Computed values

Within r2SCAN, triclinic BaAg2CuV2O8 in P-1 is found to have a density of 5.61 g/cm³, an energy above competing phases of 13 meV/atom and a cohesive energy of 5.10 eV/atom.
Tl2HgBr4 in P21 was studied in r2SCAN+rVV10, where its density equals 6.52 g/cm³, its energy above competing phases equals 36 meV/atom and its cohesive energy equals 2.39 eV/atom.
Within r2SCAN+rVV10, Cr3TeI7 in P3m1 is found to have a density of 5.46 g/cm³, an energy above competing phases of 14 meV/atom and a cohesive energy of 2.78 eV/atom.
rhombohedral KAgCd4As2 in R-3m was studied in PBE, where its density equals 5.68 g/cm³, its energy above competing phases equals 29 meV/atom, its cohesive energy equals 1.74 eV/atom and its states at Fermi level equals 0.12 per eV per atom.
Within r2SCAN, orthorhombic GdCo2NiB2 in Cmmm is found to have a density of 8.98 g/cm³, an energy above competing phases of 38 meV/atom, a cohesive energy of 5.49 eV/atom and a states at Fermi level of 0.25 per eV per atom.
Rb2MnP2O7 in Cm was studied in r2SCAN+U, where its density equals 3.02 g/cm³ and its energy above competing phases equals 35 meV/atom.
Within PBE, orthorhombic Lu3O4Br in Cmcm is found to have a density of 9.12 g/cm³, an energy above competing phases of 68 meV/atom and a cohesive energy of 6.49 eV/atom.
Within PBE, cubic MnS2 in Pa-3 is found to have a density of 4.70 g/cm³, an energy above competing phases of 126 meV/atom, a cohesive energy of 3.79 eV/atom and a states at Fermi level of 0.08 per eV per atom. Measurements on MnS2 (hauerite (pyrite type), Pa-3) find a density of 3.463 g/cm³ (natural mineral, specific gravity).
rhombohedral RuOsIr2 in R-3 was studied in r2SCAN, where its density equals 20.07 g/cm³, its energy above competing phases equals 39 meV/atom, its cohesive energy equals 7.16 eV/atom and its states at Fermi level equals 0.73 per eV per atom.
tetragonal LaCoIn5 in P4/mmm was studied in r2SCAN, where its density equals 7.81 g/cm³, its energy above competing phases equals 15 meV/atom, its cohesive energy equals 3.28 eV/atom and its states at Fermi level equals 0.35 per eV per atom.
Within r2SCAN, monoclinic NaMnSi2O6 in C2/c is found to have a density of 3.60 g/cm³, an energy above competing phases of -14 meV/atom and a cohesive energy of 5.72 eV/atom. As measured, it has a density of 3.51 g/cm³ (clinopyroxene).
Within r2SCAN+rVV10, Ruddlesden-Popper Ba2RuO4 is found to have a density of 6.90 g/cm³, an energy above competing phases of -24 meV/atom, a cohesive energy of 5.59 eV/atom and a states at Fermi level of 0.26 per eV per atom.
cubic Mn6Ni16Si7 in Fm-3m was studied in r2SCAN, where its density equals 7.25 g/cm³.
Within r2SCAN+rVV10, orthorhombic Hg2ZnTe2Cl2 in I2_12_12_1 is found to have a density of 6.44 g/cm³, an energy above competing phases of 31 meV/atom and a cohesive energy of 2.21 eV/atom.
Within r2SCAN+rVV10, rhombohedral Ca2NBr in R-3m is found to have a density of 3.60 g/cm³, an energy above competing phases of -136 meV/atom and a cohesive energy of 4.36 eV/atom.
cubic antiperovskite Ba3BiN was studied in PBE, where its density equals 6.12 g/cm³, its cohesive energy equals 3.47 eV/atom and its states at Fermi level equals 0.05 per eV per atom.